Calculations on Ti2GaN [R3m] with DFT (r2SCAN) yield a plasma frequency of 3.77 eV, a rms Fermi velocity of 4.07 ×10⁵ m/s, a resistivity times mean free path of 14.8 ×10⁻¹⁶ Ω m², a lowest plasma frequency of 2.75 eV, a highest plasma frequency of 4.19 eV and a resistivity times mean free path along best axis of 13.0 ×10⁻¹⁶ Ω m².

Calculations on La4CoGa [C2/c] with DFT (r2SCAN) yield a plasma frequency of 2.00 eV, a rms Fermi velocity of 2.19 ×10⁵ m/s, a resistivity times mean free path of 30.3 ×10⁻¹⁶ Ω m², a lowest plasma frequency of 1.85 eV, a highest plasma frequency of 2.23 eV and a resistivity times mean free path along best axis of 23.4 ×10⁻¹⁶ Ω m².

Calculations on LaY2Ni [Pnma] with DFT (r2SCAN) yield a plasma frequency of 1.43 eV, a rms Fermi velocity of 1.92 ×10⁵ m/s, a resistivity times mean free path of 50.7 ×10⁻¹⁶ Ω m², a lowest plasma frequency of 1.33 eV, a highest plasma frequency of 1.52 eV and a resistivity times mean free path along best axis of 47.2 ×10⁻¹⁶ Ω m².

Calculations on CaRhZn4 [Pmma] with DFT (r2SCAN) yield a plasma frequency of 4.05 eV, a rms Fermi velocity of 5.60 ×10⁵ m/s, a resistivity times mean free path of 17.8 ×10⁻¹⁶ Ω m², a lowest plasma frequency of 3.09 eV, a highest plasma frequency of 4.96 eV and a resistivity times mean free path along best axis of 12.0 ×10⁻¹⁶ Ω m².

With DFT (r2SCAN), we obtain for Ca2AuGeSi2 [Fmmm] a plasma frequency of 2.07 eV, a rms Fermi velocity of 5.59 ×10⁵ m/s, a resistivity times mean free path of 65.4 ×10⁻¹⁶ Ω m², a lowest plasma frequency of 1.66 eV, a highest plasma frequency of 2.52 eV and a resistivity times mean free path along best axis of 45.8 ×10⁻¹⁶ Ω m².

Calculations on Ca8RhIn2 [C2/m] with DFT (r2SCAN) yield a plasma frequency of 1.98 eV, a rms Fermi velocity of 2.37 ×10⁵ m/s, a resistivity times mean free path of 32.3 ×10⁻¹⁶ Ω m², a lowest plasma frequency of 1.71 eV, a highest plasma frequency of 2.14 eV and a resistivity times mean free path along best axis of 28.8 ×10⁻¹⁶ Ω m².

Calculations on Ca2RhZn [Amm2] with DFT (r2SCAN) yield a plasma frequency of 3.78 eV, a rms Fermi velocity of 5.74 ×10⁵ m/s, a resistivity times mean free path of 20.5 ×10⁻¹⁶ Ω m², a lowest plasma frequency of 2.96 eV, a highest plasma frequency of 4.74 eV and a resistivity times mean free path along best axis of 14.2 ×10⁻¹⁶ Ω m².

Calculations on Nb2NiSn [P4/mmm] with DFT (r2SCAN) yield a plasma frequency of 4.61 eV, a rms Fermi velocity of 3.85 ×10⁵ m/s, a resistivity times mean free path of 9.94 ×10⁻¹⁶ Ω m², a lowest plasma frequency of 3.39 eV, a highest plasma frequency of 5.12 eV and a resistivity times mean free path along best axis of 8.06 ×10⁻¹⁶ Ω m².

With DFT (r2SCAN), we obtain for Y2Ni4InSn3 [P-4m2] a plasma frequency of 4.59 eV, a rms Fermi velocity of 5.13 ×10⁵ m/s, a resistivity times mean free path of 12.6 ×10⁻¹⁶ Ω m², a lowest plasma frequency of 4.07 eV, a highest plasma frequency of 4.82 eV and a resistivity times mean free path along best axis of 11.1 ×10⁻¹⁶ Ω m².

Calculations on SrZn4Sn3 [P4/mmm] with DFT (r2SCAN) yield a plasma frequency of 4.25 eV, a rms Fermi velocity of 7.35 ×10⁵ m/s, a resistivity times mean free path of 21.5 ×10⁻¹⁶ Ω m², a lowest plasma frequency of 3.32 eV, a highest plasma frequency of 4.65 eV and a resistivity times mean free path along best axis of 18.8 ×10⁻¹⁶ Ω m².

With DFT (r2SCAN), we obtain for ScZr2Ti [Pmmn] a plasma frequency of 2.07 eV, a rms Fermi velocity of 1.81 ×10⁵ m/s, a resistivity times mean free path of 22.8 ×10⁻¹⁶ Ω m², a lowest plasma frequency of 1.60 eV, a highest plasma frequency of 2.36 eV and a resistivity times mean free path along best axis of 18.5 ×10⁻¹⁶ Ω m².

Calculations on BiCoRuO6 [P312] with r²SCAN+U yield a plasma frequency of 1.62 eV, a rms Fermi velocity of 2.28 ×10⁵ m/s, a resistivity times mean free path of 56.8 ×10⁻¹⁶ Ω m², a lowest plasma frequency of 1.61 eV, a highest plasma frequency of 1.66 eV and a resistivity times mean free path along best axis of 56.8 ×10⁻¹⁶ Ω m².

With DFT (r2SCAN), we obtain for Y4Rh9Ga5 [R-3m] a plasma frequency of 3.13 eV, a rms Fermi velocity of 3.53 ×10⁵ m/s, a resistivity times mean free path of 20.2 ×10⁻¹⁶ Ω m², a lowest plasma frequency of 2.13 eV, a highest plasma frequency of 4.50 eV and a resistivity times mean free path along best axis of 11.5 ×10⁻¹⁶ Ω m².

With DFT (r2SCAN), we obtain for Fe2Ni [C2/m] a plasma frequency of 6.35 eV, a rms Fermi velocity of 4.67 ×10⁵ m/s, a resistivity times mean free path of 8.96 ×10⁻¹⁶ Ω m², a lowest plasma frequency of 6.17 eV, a highest plasma frequency of 6.50 eV and a resistivity times mean free path along best axis of 7.33 ×10⁻¹⁶ Ω m².

Calculations on Ba6IrPt2Au [R3] with DFT (r2SCAN) yield a plasma frequency of 2.05 eV, a rms Fermi velocity of 3.46 ×10⁵ m/s, a resistivity times mean free path of 43.0 ×10⁻¹⁶ Ω m², a lowest plasma frequency of 1.87 eV, a highest plasma frequency of 2.37 eV and a resistivity times mean free path along best axis of 33.2 ×10⁻¹⁶ Ω m².

With DFT (r2SCAN), we obtain for Ca3AgAu [Pm] a plasma frequency of 2.56 eV, a rms Fermi velocity of 3.59 ×10⁵ m/s, a resistivity times mean free path of 29.1 ×10⁻¹⁶ Ω m², a lowest plasma frequency of 2.43 eV, a highest plasma frequency of 2.76 eV and a resistivity times mean free path along best axis of 25.5 ×10⁻¹⁶ Ω m².